Calculated properties

GW (G0W0@r2SCAN) run on ScGa2AlN4 (space group Cmmm), +2% biaxial strain in the (010) plane finished: calculated minimum direct band gap = 1.495 eV
HSE run on a-La2O3, gold at the lanthanum position (AuLa) (remark: this method missed its lab check; a learned potential made the glass; only 2 of 5 sites gave a value) finished: σ of the vertical level E − EV over sites, q = -2 → -1 = 0.13 eV